Calculated properties

- PtPdCo2Si3Ge (Pm): MACE-MPA-0 (machine-learned potential) unit cell volume (8 atoms) 109.6 Å³
- orthorhombic Ba3O9SnTi2 (Pmm2, #25): rigid-ion Morse (force field) (remark: doubtful) unit-cell volume 198.6 Å³, number of atoms in the cell 15
- monoclinic In3La2ScTe6 (Cm, #8): DFT (r2SCAN) unit cell volume 863.6 Å³, number of atoms in the cell 24
- HgWO4 (C2/c): DFT (PBEsol) unit-cell volume 325.1 Å³, number of atoms in the cell 24
- tetragonal CuIrNb2 (P4/mmm, #123): SevenNet-0 (machine-learned potential) (remark: doubtful: it relaxed to a cell whose proportions differ from the given one's by over 8%) volume of the conventional unit cell 62.60 Å³, number of formula units Z 1
- monoclinic Ba2Se4SnSr (P2/m, #10): r2SCAN+rVV10 unit cell volume 259.1 Å³, number of formula units Z 1
- tetragonal CdFr2H4 (I4/mmm, #139): r2SCAN+D3(BJ) cell volume V (14 atoms) 291.8 Å³
- rhombohedral BNbSe (R-3m, #166): r2SCAN+D3(BJ)-ATM unit cell volume (hexagonal axes, 18 atoms) 272.9 Å³, volume per atom 15.16 Å³